formula, space group, case, theory, lowest zone-center optical phonon frequency (negative if imaginary) [cm-1]
ZnCu2Ag6, "Fmmm, #69", -, PET-OMat-S (machine-learned potential), 65.97
InB5P6, "R3, #146", -, hybrid DFT (HSE06), 132.3
HfSiO4, "P-42_1m, #113", -, DFT (r2SCAN), 88.15
Ga4In2PAs5, "Pmm2, #25", -1.2% uniaxial strain along [001], DFT (r2SCAN), 51.56